First-principles data

Ca2CrTiO6 (space group P21/c) was studied in r2SCAN+U, where its magnitude of CQ(Cr) equals 28.4 MHz, its highest NQR transition frequency for Cr equals 14.2 MHz, its Vzz(Ti) equals -2.69 ×10²¹ V/m², its ηQ(Ti) equals 0.69, its magnitude of CQ(Ti) equals 16.1 MHz and its highest NQR transition frequency for Ti equals 3.27 MHz.
SnLiKSe2 (space group #12) was studied in r2SCAN+rVV10, where its magnitude of CQ(Li) equals 0.047 MHz, its highest NQR transition frequency for Li equals 0.025 MHz, its Vzz(Sn) equals -15.5 ×10²¹ V/m² and its ηQ(Sn) equals 0.33.
Within r2SCAN+U, KCrC2O6 (space group #148) is found to have a magnitude of CQ(O) of 7.86 MHz and a highest NQR transition frequency for O of 2.10 MHz.
NbLiCs2Te4 (space group #70) was studied in r2SCAN+rVV10, where its magnitude of CQ(Li) equals 0.055 MHz, its highest NQR transition frequency for Li equals 0.028 MHz, its Vzz(Nb) equals -1.40 ×10²¹ V/m², its ηQ(Nb) equals 0.74, its magnitude of CQ(Nb) equals 10.9 MHz and its highest NQR transition frequency for Nb equals 1.73 MHz.
GaBa2LiSe4 (space group #11) was studied in r2SCAN+rVV10, where its magnitude of CQ(Ga) equals 5.22 MHz and its highest NQR transition frequency for Ga equals 2.76 MHz.
anhydrous zinc sulfate (ZnSO4) (space group #63) was studied in r2SCAN, where its magnitude of CQ(S) equals 1.24 MHz and its highest NQR transition frequency for S equals 0.654 MHz.
In5MnHf (space group #123) was studied in r2SCAN, where its magnitude of CQ(Mn) equals 7.48 MHz and its highest NQR transition frequency for Mn equals 2.25 MHz.
strontium sulphite (SrSO3) (space group #11) was studied in r2SCAN, where its magnitude of CQ(S) equals 34.2 MHz and its highest NQR transition frequency for S equals 17.1 MHz.
ZnBiBa2S5 (space group #36) was studied in r2SCAN+rVV10, where its magnitude of CQ(Zn) equals 12.6 MHz and its highest NQR transition frequency for Zn equals 3.71 MHz.
VHTe2 (space group #160) was studied in r2SCAN+rVV10, where its magnitude of CQ(H) equals 0.028 MHz and its highest NQR transition frequency for H equals 0.021 MHz.
Within r2SCAN, Al4Ta2Sc (space group #139) is found to have a magnitude of CQ(Ta) of 2028 MHz, a highest NQR transition frequency for Ta of 435 MHz, a Vzz(Al) of -3.45 ×10²¹ V/m², a ηQ(Al) of 0.32, a magnitude of CQ(Al) of 12.2 MHz and a highest NQR transition frequency for Al of 3.60 MHz.
Within r2SCAN, famatinite (Cu3SbS4) is found to have a magnitude of CQ(S) of 26.5 MHz and a highest NQR transition frequency for S of 13.2 MHz.
Within r2SCAN+rVV10, GeO (space group Pbcm) is found to have a magnitude of CQ(O) of 3.60 MHz and a highest NQR transition frequency for O of 1.06 MHz.
Within r2SCAN+rVV10, NpCaBa2S6 (space group #14) is found to have a magnitude of CQ(Ca) of 0.435 MHz and a highest NQR transition frequency for Ca of 0.090 MHz.
Within r2SCAN, Pd2MnNb (space group #123) is found to have a magnitude of CQ(Mn) of 1.43 MHz, a highest NQR transition frequency for Mn of 0.429 MHz, a Vzz(Pd) of -3.71 ×10²¹ V/m², a ηQ(Pd) of 0.20, a magnitude of CQ(Pd) of 59.2 MHz and a highest NQR transition frequency for Pd of 17.6 MHz.
PtMgBi2O6 (space group #14) was studied in r2SCAN, where its magnitude of CQ(Mg) equals 3.24 MHz and its highest NQR transition frequency for Mg equals 0.870 MHz.
Within r2SCAN, Sn2CuEu (space group #63) is found to have a magnitude of CQ(Cu) of 4.89 MHz and a highest NQR transition frequency for Cu of 2.52 MHz.
InRhHfMg (space group #99) was studied in r2SCAN, where its magnitude of CQ(In) equals 34.9 MHz and its highest NQR transition frequency for In equals 5.81 MHz.
Ga3Au4Sr2Sb (space group #115) was studied in r2SCAN, where its magnitude of CQ(Sb) equals 135 MHz and its highest NQR transition frequency for Sb equals 40.6 MHz.
α-vanadium oxysulfate was studied in r2SCAN+U+rVV10, where its magnitude of CQ(S) equals 3.39 MHz and its highest NQR transition frequency for S equals 1.69 MHz.
Within r2SCAN, ZnPt4La2As3 (space group #115) is found to have a magnitude of CQ(Zn) of 0.526 MHz and a highest NQR transition frequency for Zn of 0.158 MHz.
Within r2SCAN, NbZrSc14 (space group #38) is found to have a magnitude of CQ(Nb) of 55.4 MHz and a highest NQR transition frequency for Nb of 9.23 MHz.
ZrHfCTe (space group #160) was studied in r2SCAN, where its magnitude of CQ(Zr) equals 14.7 MHz, its highest NQR transition frequency for Zr equals 4.42 MHz, its Vzz(C) equals 0.00 ×10²¹ V/m², its Vzz(Te) equals 10.9 ×10²¹ V/m² and its ηQ(Te) equals 0.00.
Within r2SCAN+U+rVV10, copper(II) hexafluoroarsenate (Cu(AsF6)2) (space group #2) is found to have a magnitude of CQ(As) of 30.7 MHz and a highest NQR transition frequency for As of 15.7 MHz.
InAu3Cu (space group #59) was studied in r2SCAN, where its magnitude of CQ(In) equals 215 MHz and its highest NQR transition frequency for In equals 34.5 MHz.
MgHfIn2 (space group P4/mmm) was studied in r2SCAN, where its magnitude of CQ(Hf) equals 1617 MHz, its highest NQR transition frequency for Hf equals 346 MHz, its Vzz(In) equals -8.85 ×10²¹ V/m², its ηQ(In) equals 0.00, its magnitude of CQ(In) equals 165 MHz and its highest NQR transition frequency for In equals 27.5 MHz.
Within r2SCAN, Eu2NH (space group #166) is found to have a magnitude of CQ(N) of 0.317 MHz, a highest NQR transition frequency for N of 0.238 MHz and a Vzz(H) of 0.04 ×10²¹ V/m².
SnGa2BaSe6 (space group #15) was studied in r2SCAN+rVV10, where its magnitude of CQ(Ga) equals 15.8 MHz, its highest NQR transition frequency for Ga equals 8.05 MHz, its Vzz(Sn) equals 14.2 ×10²¹ V/m² and its ηQ(Sn) equals 0.10.
In2LiAsSe2 (space group #119) was studied in r2SCAN+rVV10, where its magnitude of CQ(In) equals 60.3 MHz, its highest NQR transition frequency for In equals 9.32 MHz, its Vzz(As) equals 1.03 ×10²¹ V/m², its ηQ(As) equals 0.00, its magnitude of CQ(As) equals 7.76 MHz and its highest NQR transition frequency for As equals 3.88 MHz.
Within r2SCAN, In2Ni9Nb (space group #123) is found to have a magnitude of CQ(In) of 8.54 MHz and a highest NQR transition frequency for In of 1.42 MHz.
Ni2LuGe2 (space group #139) was studied in r2SCAN, where its magnitude of CQ(Ni) equals 3.11 MHz, its highest NQR transition frequency for Ni equals 1.55 MHz, its Vzz(Ge) equals 6.56 ×10²¹ V/m², its ηQ(Ge) equals 0.00, its magnitude of CQ(Ge) equals 31.1 MHz and its highest NQR transition frequency for Ge equals 5.18 MHz.
Nb2MoRh (space group P4/mmm) was studied in r2SCAN, where its magnitude of CQ(Mo) equals 3.90 MHz, its highest NQR transition frequency for Mo equals 1.17 MHz, its Vzz(Rh) equals 7.66 ×10²¹ V/m² and its ηQ(Rh) equals 0.00.